Simulation summary

When MnNi$_{2}$Au in P4/mmm, tetragonal is calculated with DFT (r2SCAN), the wavelength of the reflectance dip is 460 nm and the dip reflectivity R$_{dip}$ is 57 %. When Ba$_{2}$Pt$_{6}$InAs in R$\bar{3}$m, rhombohedral is calculated with DFT (r2SCAN), the wavelength of the reflectance dip is 570 nm and the dip reflectivity R$_{dip}$ is 47 %. When CaNi$_{2}$Zn$_{2}$ in I4/mmm, tetragonal is calculated with DFT (r2SCAN), the wavelength of the reflectance dip is 420 nm and the dip reflectivity R$_{dip}$ is 48 %. We ran DFT (r2SCAN) on Sc$_{2}$HfNi$_{3}$ in Cmmm, orthorhombic and found that its wavelength of the reflectance dip is 580 nm and its dip reflectivity R$_{dip}$ is 36 %.